Computed values

DFT-r2SCAN run on half-Heusler LiCaAs (F-43m) finished: unit cell volume = 294.0 Å³, number of formula units Z = 4
rev-vdW-DF2 run on wurtzite-stannite Cu2CdSiS4 finished: unit cell volume = 308.2 Å³, number of formula units Z = 2